{"compound": "Ir3Ta", "space_group": "I4/mmm", "method": "MACE-MPA-0 (machine-learned potential)", "elastic Debye temperature [K]": 414.9}
{"compound": "O7Si2TiY", "space_group": "C2", "method": "r2SCAN+U and HSE06", "strongest infrared line [cm-1]": 875, "strongest infrared line's intensity [km/mol]": 1671, "total infrared intensity [km/mol]": 10215, "highest polar longitudinal frequency [cm-1]": 1107}
{"compound": "AsGa3PSb", "space_group": "P1", "system": "neutral interstitial copper, 24-atom host supercell, chemical potentials taken from the elemental phases", "method": "DFT-LDA", "remark": "doubtful: it includes the strain energy of another functional's geometry", "formation energy [eV]": 1.53}
{"compound": "RbMgRhCl6", "space_group": "P312", "method": "G0W0+BSE", "energy of the lowest bright exciton [eV]": 4.234}
{"compound": "CaAs4", "space_group": "P41212", "method": "r2SCAN+rVV10", "gap slope with pressure [meV/GPa]": -32.0, "calculated gap slope with log volume [eV]": 1.38, "calculated least direct gap slope with log volume [eV]": 1.09, "hydrostatic bulk modulus [GPa]": 43.1}
{"compound": "Au2CaInZn2", "space_group": "P-3m1", "method": "r2SCAN meta-GGA", "interband ε2 (3 eV)": 9.1, "interband ε2 (5 eV)": 5.1}
{"compound": "Ge3Si5", "space_group": "P1", "method": "HISS+SOC", "volume [Å³/atom]": 18.9}
{"compound": "crystalline Sc gate electrode on HfO2", "method": "r2SCAN meta-GGA", "remark": "a learned potential made the glass", "work function of the parted electrode [eV]": 3.472, "unrelaxed work of separation [J/m²]": 4.274}
{"compound": "pyrite CoS2 (100) deposited on orthorhombic Sb2Se3 (100)", "method": "r2SCAN+rVV10 with HSE06 band edges", "remark": "this method failed a lab check: a barrier's change between two metals on one substrate", "electron barrier [eV]": 0.44, "hole barrier [eV]": 0.90}
{"compound": "brownmillerite dicalcium aluminate(110) surface", "method": "band alignment in G0W0 (on r2SCAN's bands)", "remark": "about 2.2 eV more on a face of like energy", "surface ionisation energy by G0W0 at the most stable face [eV]": 5.78, "surface electron affinity by G0W0 at the most stable face [eV]": -0.64}
{"compound": "F6NiSnZn", "space_group": "P312", "method": "r2SCAN+U", "mean Bader charge (Zn) [e]": 1.51, "mean Bader charge (Ni) [e]": 1.49, "mean Bader charge (Sn) [e]": 1.72, "mean Bader charge (F) [e]": -0.78}
{"compound": "AuNi6Sc12", "space_group": "Im-3", "method": "r2SCAN meta-GGA", "magnetic moment [μB/atom]": 0.15}
{"compound": "galena (PbS)", "space_group": "Fm-3m", "system": "holes", "method": "HSE06 + spin-orbit coupling", "highest power factor over relaxation time (300 K) [×10¹⁰ W/(m K² s)]": 7.5, "highest power factor over relaxation time (600 K) [×10¹⁰ W/(m K² s)]": 38, "highest power factor over relaxation time (900 K) [×10¹⁰ W/(m K² s)]": 86}
{"compound": "W8Mo", "space_group": "I4/mmm", "method": "r2SCAN meta-GGA", "interband ε2 (0.5 eV)": 18, "interband ε2 (0.75 eV)": 26, "interband ε2 (1 eV)": 20, "interband ε2 (1.25 eV)": 17, "interband ε2 (1.5 eV)": 19, "interband ε2 (2 eV)": 26}
{"compound": "chalcopyrite MgP2Sn", "method": "r2SCAN + spin-orbit coupling", "undoped Seebeck coefficient (a, 900 K) [μV/K]": -366, "undoped Seebeck coefficient (c, 900 K) [μV/K]": -274}
{"compound": "CoRhZr2", "space_group": "P2_1/m", "method": "r2SCAN meta-GGA", "nearest neighbours (Zr–Co) [Å]": 2.60, "nearest neighbours (Zr–Rh) [Å]": 2.63}
{"compound": "GeO6Sn2", "space_group": "Pbcn", "method": "HSE06 hybrid DFT", "calculated least direct gap [eV]": 3.18, "calculated band gap with spin-orbit coupling [eV]": 3.18}
{"compound": "GeLaO6Ta", "space_group": "P-31c", "method": "HSE06 hybrid DFT", "calculated smallest direct gap [eV]": 5.335}
{"compound": "K2Sr2RuNb3O12", "space_group": "Cmmm", "system": "double counting: following, bands: r2scan, kelvin: 600", "method": "r2SCAN+DMFT at 600 K, paramagnetic", "paramagnet's gap by DMFT [eV]": 0.0, "paramagnet's largest lasting local moment along one axis by DMFT [μB]": 0.41, "largest instantaneous local moment along one axis by DMFT [μB]": 1.37}
{"compound": "Al2Cu2Ni3", "space_group": "C2/m", "method": "r2SCAN meta-GGA", "permittivity at 633 nm (ε1)": -9.7, "permittivity at 633 nm (ε2)": 16}
{"compound": "Ag2O7Pt2", "space_group": "Fd-3m", "method": "r2SCAN meta-GGA", "mean Bader basin volume (Ag) [Å³]": 14.2, "mean Bader basin volume (Pt) [Å³]": 11.9, "mean Bader basin volume (O) [Å³]": 10.7}
{"compound": "F-43m GaAs(110) on F-43m SiGe(110)", "method": "r2SCAN+rVV10", "work of separation [J/m²]": 2.37, "shortest distance across [Å]": 2.38, "interface dipole [eV]": -0.253}
{"compound": "Bi3SbTe6", "space_group": "P21/m", "method": "r2SCAN+rVV10", "mean Bader basin volume (Bi) [Å³]": 27.6, "mean Bader basin volume (Sb) [Å³]": 28.5, "mean Bader basin volume (Te) [Å³]": 40.8}
{"compound": "Ni5Pt", "space_group": "P-62m", "method": "HSE06 hybrid DFT", "calculated band gap [eV]": 0.00}
{"compound": "CsGaH2", "space_group": "Pnma", "method": "r2SCAN meta-GGA", "electron mass (along b) [m_e]": 0.46, "electron mass (along c) [m_e]": 0.58, "electron mass (along a) [m_e]": 1.1}
{"compound": "SrLaInO4", "space_group": "Pca21", "system": "N on O's site, site 4a at 0.03 0.95 0.69", "method": "r2SCAN with HSE06 band edges", "remark": "further charges may be stable", "emission width at 300 K (electron capture at charge 0) [eV]": 0.60}
{"compound": "C6H24I2N4O2", "space_group": "P2_1/c", "method": "r2SCAN + spin-orbit coupling", "valence spin splitting [meV]": 0.00, "valence spin splitting coefficient α [eV Å]": 0.00, "conduction spin splitting [meV]": 0.00, "conduction spin splitting coefficient α [eV Å]": 0.00}
{"compound": "ZrSiTe (zirconium silicon telluride)", "space_group": "P4/nmm", "method": "r2SCAN + spin-orbit coupling", "remark": "The undoped crystal's own electrons and holes change the coefficient by 10 μV/K or more up to 10²¹ per cm³ at 300 K, up to 10²¹ at 600 K and up to 10²¹ at 900 K, and the second set's often at heavier doping and lower temperature too. Those values, of which some even have their sign reversed, hang on the overlap, and on giving electrons and holes the same relaxation time. r2SCAN can close a real gap. HSE06 gives these bands no gap", "undoped Seebeck coefficient with scattering by density of states (300 K) [μV/K]": 4, "undoped Seebeck coefficient with scattering by density of states (600 K) [μV/K]": 8, "undoped Seebeck coefficient with scattering by density of states (900 K) [μV/K]": 10}
{"compound": "Al9Co2Sr(11-20) surface", "space_group": "P6/mmm", "system": "terminated by 2 Al over 2 Al and SrCo2Al3 and, on the other side, terminated by 2 Al over SrCo2Al3", "method": "r2SCAN meta-GGA", "mean surface energy [J/m²]": 1.55, "mean tensile surface stress averaged over directions [N/m]": 0.6}
{"compound": "Fe2NdSi2", "space_group": "I4/mmm", "method": "r2SCAN meta-GGA", "states at the Fermi level per eV per atom of its element (Nd 5d)": 0.31, "states at the Fermi level per eV per atom of its element (Fe 3d)": 0.34, "states at the Fermi level per eV per atom of its element (Si 3p)": 0.14}
{"compound": "SrMg3Ga2", "space_group": "C2/m", "method": "r2SCAN meta-GGA", "mean Bader charge (Sr) [e]": 1.36, "mean Bader charge (Mg) [e]": 1.30, "mean Bader charge (Ga) [e]": -2.63}
{"compound": "CoCu2Al7", "space_group": "P4/mnc", "system": "dilute Mn solute", "method": "r2SCAN meta-GGA", "remark": "it replaces Co", "heat of solution at saturation [eV]": 0.33, "change of volume [Å³ per solute atom]": 3.2}